| Compound | Space group | Theory | Result |
|---|---|---|---|
| Fe2IP | R-3m, rhombohedral | PBEsol | unit-cell volume (hexagonal axes) 184.6 Å³; number of formula units Z 3; volume per atom 15.38 Å³ |
| AlFe2Mn | I4/mmm, tetragonal | PET-OMat-S (machine-learned potential) | volume of the unit cell 91.74 Å³; number of formula units Z 2 |
| GaAsO4 | C2/m | HSE06 | volume of the unit cell 546.2 Å³; number of formula units Z 8 |
| Pb5S3Te2 | I4/mmm | LDA | unit cell volume (20 atoms) 564.0 Å³ |
| Mn2NiPd3 | C2/m, monoclinic | MACE-MPA-0 (machine-learned potential) | unit cell volume 175.2 Å³; number of formula units Z 2 |
| Mg3P2 (magnesium phosphide) | P-3m1, trigonal | r2SCAN | conventional cell volume (5 atoms) 96.70 Å³ |
| CuPdSc2 | Fm-3m, cubic | PET-MAD-S 1.6 (machine-learned potential) | unit-cell volume 279.6 Å³; number of atoms in the cell 16 |
| BiPd4 | I4/m, tetragonal | PBE | unit cell volume (Z = 2) 172.4 Å³; volume per atom 17.24 Å³ |
| ferroelectric lithium tantalate | - | PBEsol | unit cell volume (hexagonal axes) 314.9 Å³; number of atoms in the cell 30 |
| KNaPtTe2 | Pmmn, orthorhombic | r2SCAN+rVV10 | unit-cell volume (10 atoms) 292.8 Å³; volume per atom 29.28 Å³ |
| CoMo5W2 | Pmmm, orthorhombic | HISS | conventional cell volume 120.4 Å³; number of formula units Z 1; volume per atom 15.05 Å³ |
| rhombohedral phosphorus | - | r2SCAN+rVV10 | conventional cell volume (hexagonal axes) 94.68 Å³; number of atoms in the cell 6; volume per atom 15.78 Å³ |